Crystal	Space group	Case	Method	Remark	Result
thorium nitride bromide	P4/nmm	Th self-interstitial, in the growth that favours it most	r2SCAN+rVV10 with HSE06 band edges	-	defect formation energy at the valence band maximum (q = +4) -1.19 eV; defect formation energy at the valence band maximum (q = +3) 0.10 eV; defect formation energy at the valence band maximum (q = +2) 3.06 eV; defect formation energy at the valence band maximum (q = +1) 4.65 eV; defect formation energy at the valence band maximum (q = 0) 7.28 eV; defect formation energy at the valence band maximum (q = -1) 10.28 eV
orthorhombic aluminum molybdate	-	Nb substituting for Mo	r2SCAN, against HSE06's band edges	-	ionization energy of the deepest defect level, measured from the nearer band edge 1.89 eV; acceptor level above the VBM 1.89 eV
TaNbSe	P4/nmm	-	optB88-vdW	-	density of states N(E) averaged over approximately EF ± 0.4 eV 0.573 states/eV per atom
LaZn3As3	R-3	-	HSE06	-	calculated minimum direct energy gap 1.41 eV; calculated energy gap including spin-orbit interaction 1.04 eV
Ca2Pd5Zn2Ga	P4/mbm	-	r²SCAN	-	atomic volume 17.1 Å^3/atom
Zr3InC2	P6_3/mmc	-	r²SCAN	metallic, and in good metals electrons carry most of the heat	B/G 1.41; compressional wave velocity 6.45 km s⁻¹; transverse sound velocity 3.90 km s⁻¹; Debye sound velocity vD 4.31 km s⁻¹; T_Debye 502 K; amorphous limit of the lattice thermal conductivity 1.2 W/(m K)
tin disulfide	P2_1/c	-	r2SCAN+rVV10	-	harmonic average of the effective mass of holes over crystal directions 0.780 m₀
Y3Pd4Zn7	C2/m	-	r²SCAN	-	width of the hyperbolic region 0.00 eV; average imaginary part of the interband relative permittivity (800–2500 nm) 49
La4CoPd3	Pmm2	-	r²SCAN	-	total magnetic moment per atom 0.00 Bohr magnetons per atom
Pb2CuAuO4	P4/mmm	on the lattice of Ba2CuAuO4	HISS	-	calculated band gap 0.00 eV
HgIn4Bi4Te	R3m	-	MACE-MPA-0 (machine-learned potential)	-	atomic volume 38.9 Å^3/atom
Pb2IrF8	C2/m	-	r²SCAN	-	electron band mass 22.00 m₀